{"compound": "Hf-Pt-Cu compound HfPtCu₄", "space_group": "F-43m, #216", "method": "DFT (LDA)", "unit-cell volume (Z = 4) [Å³]": 304.8, "volume per atom [Å³]": 12.70}
{"compound": "La4PtO8", "space_group": "C2/m", "method": "r2SCAN+U+rVV10", "unit cell volume [Å³]": 429.0, "number of atoms in the cell": 26}
{"compound": "D8₈ Mn₅Si₃", "method": "DFT (r2SCAN)", "cell volume V (Z = 2) [Å³]": 202.4}
{"compound": "Al₅In₂GaAs₈ (aluminum indium gallium arsenide)", "space_group": "I-4m2, #119", "method": "PET-MAD-S 1.6 (machine-learned potential)", "cell volume (32 atoms) [Å³]": 774.0}
{"compound": "SbB2N3", "space_group": "P63/mcm", "method": "DFT (LDA)", "cell volume V [Å³]": 126.6, "number of formula units Z": 2}
{"compound": "Pb4HgTeSe4", "space_group": "I4/m", "method": "GFN1-xTB (tight binding)", "unit cell volume [Å³]": 522.3, "number of atoms in the cell": 20, "volume per atom [Å³]": 26.12}
{"compound": "PbTa2O6", "space_group": "R3", "method": "MACE-MPA-0 (machine-learned potential)", "conventional cell volume (hexagonal axes, Z = 9) [Å³]": 1137}
{"compound": "TaNbRh6", "space_group": "P4/mmm", "method": "MS1", "unit cell volume [Å³]": 114.5, "number of formula units Z": 1}